Calculated properties

1. Li2BeF4 (R-3): r2SCAN cell parameter a 13.287 angstrom, c 8.863 angstrom; vs experiment: a = 13.29, c = 8.91 Å (Be2SiO4 type, single crystal, hexagonal cell, single-crystal X-ray diffraction)